First-principles data

Q: What does a fit to the RPA's screening (on r²SCAN's bands) give for BaPo (barium polonide) (Fm-3m)?
A: The screening wave vector is 1.10 Å⁻¹.

Task: estimate the a fit to the RPA's screening (on r²SCAN's bands) result for TiSiO4 (Cmc21).
Answer: screening wave vector 1.41 Å⁻¹